HfSrP$_2$ [R$\bar{3}$m, rhombohedral] by r2SCAN → shortest Hf–P distance 2.67 Å, shortest Sr–P distance 3.02 Å
Ga$_2$InPt$_3$ [P2$_1$/m, monoclinic] by r2SCAN → Pt 5d PDOS at E$_F$ (states/eV/Pt atom) 0.16, In 5s PDOS at E$_F$ (states/eV/In atom) 0.069, In 5p PDOS at E$_F$ (states/eV/In atom) 0.19, Ga 4s PDOS at E$_F$ (states/eV/Ga atom) 0.053, Ga 4p PDOS at E$_F$ (states/eV/Ga atom) 0.23
BiInSe2 [C2/m] by HSE06 + SOC → conductivity-to-relaxation-time ratio (undoped, most conductive direction, 300 K) 30 ×10¹⁸ per Ω m s, conductivity-to-relaxation-time ratio (undoped, most conductive direction, 600 K) 31 ×10¹⁸ per Ω m s, conductivity-to-relaxation-time ratio (undoped, most conductive direction, 900 K) 34 ×10¹⁸ per Ω m s, relaxation-time-normalized conductivity at room temperature (undoped, second-highest principal value) 22 ×10¹⁸ per Ω m s, relaxation-time-normalized conductivity at 600 K (undoped, second-highest principal value) 23 ×10¹⁸ per Ω m s, relaxation-time-normalized conductivity at 900 K (undoped, second-highest principal value) 26 ×10¹⁸ per Ω m s
Ca4Nb2O9 [P21/c], La on Ca's site, site 4e at 0.29 0.5 0.77, in the growth that favours it most by r2SCAN with HSE06 band edges (remark: further charges may be stable) → E$_{form}$ at the VBM (q = +1) -4.01 eV, E$_{form}$ at the VBM (q = 0) 0.32 eV
Ga$_2$Ag$_5$ [C2/c, monoclinic] by r2SCAN → color coordinate L* 89, redness (a*) -1, b* 2, chroma C* 2
ScCuTe$_2$ [P3m1, trigonal] by r2SCAN+rVV10 → occupation n_3d per Cu atom 9.8, normalized first moment of the occupied Cu 3d projected density of states about the VBM -2.90 eV, occupation n_3d per Sc atom 1.7, normalized first moment of the occupied Sc 3d projected density of states about the VBM -2.80 eV, occupation n_5s per Te atom 1.8, normalized first moment of the occupied Te 5s projected density of states about the VBM -11.76 eV
HgTl$_2$Br$_2$Cl$_2$ [C2/m, monoclinic] by r2SCAN+rVV10 shifted to the HSE06 gap → computed energy difference ΔE (absorption onset minus band gap) 0.27 eV, optical absorption edge at 10 μm⁻¹ (direct transitions only) 3.42 eV, α at 589 nm (direct transitions only) 0.00 per μm, photovoltaic efficiency limit of a 0.5 μm film from direct optical transitions 6.7 %
MgAu2Zn3 [Immm] by r2SCAN → formation energy from the elements -0.28 eV/atom
La8Ag2Ga [C2/m] by r2SCAN → imaginary part of the interband dielectric function at 0.5 eV 87, imaginary part of the interband dielectric function at 0.75 eV 67, imaginary part of the interband dielectric function at 1 eV 50, imaginary part of the interband dielectric function at 1.25 eV 40, imaginary part of the interband dielectric function at 1.5 eV 32, imaginary part of the interband dielectric function at 2 eV 21
vasilite (Pd$_{16}$S$_7$) by r2SCAN → magnetic moment per atom 0.00 Bohr magnetons per atom
SnAl$_3$IrY$_3$Ge [P$\bar{6}$, hexagonal] by r2SCAN → occupation n_5s per Sn atom 1.2, occupied Sn 5s band center relative to the Fermi level -8.29 eV, occupation n_5p per Sn atom 3.0, occupied Sn 5p band center relative to the Fermi level -2.97 eV, occupation n_4s per Ge atom 1.3, occupied Ge 4s band center relative to the Fermi level -9.20 eV
X2-Lu2SiO5 [C2/c], interstitial H, in the growth that favours it most by r2SCAN with HSE06 band edges → defect formation energy at mid-gap 1.16 eV
VLi$_2$RbSe$_4$ [I$\bar{4}$2m, tetragonal] by r2SCAN+rVV10 shifted to the HSE06 gap → computed energy difference ΔE (absorption onset minus band gap) 0.01 eV, optical absorption edge at 10 μm⁻¹ (direct transitions only) 2.16 eV, α at 589 nm (direct transitions only) 8.1 per μm, photovoltaic efficiency limit of a 0.5 μm film from direct optical transitions 25.6 %
NiFe$_2$P$_3$O$_{12}$ [R$\bar{3}$c, rhombohedral] by r2SCAN+U → formation energy from the elements -2.04 eV/atom
YMgAsO [P4/nmm] by PBEsol → Debye temperature derived from elastic moduli 353.0 K
fcc Au (100) deposited on tetragonal SnO (001), lattice match 2 by r2SCAN+rVV10 (remark: this method failed a lab check: work of separation) → work of separation 1.26 J/m²